rhombohedral Ga$_{2}$GeMgO$_{6}$ (R3, #146) by PBE0 → volume of the conventional unit cell (hexagonal axes) 287.4 Å³, number of formula units Z 3
tetragonal ordered Ge$_{0.75}$Sn$_{0.25}$ (P$\bar{4}$m2, #115) by optPBE-vdW → volume of the conventional unit cell (4 atoms) 108.8 Å³
hexagonal BaPPt (P$\bar{6}$m2, #187) by WC → volume of the conventional unit cell (3 atoms) 71.25 Å³
Zr3NiSi3 (C2/m) by DFT (r2SCAN) → volume of the conventional unit cell 461.4 Å³, number of atoms in the cell 28, volume per atom 16.48 Å³